Computed values

We ran rVV10 on MnGeF4 (#166) and found that its unit cell volume (hexagonal axes, 18 atoms) is 232.4 Å³ and its volume per atom is 12.91 Å³.